Computed values

We ran HSE06+D3 on InS (P6_3/mmc, No. 194) and found that its calculated lowest direct band-gap energy E_dir is 1.776 eV. Experimentally, InS (β, orthorhombic) has a smallest direct gap of 2.58 eV.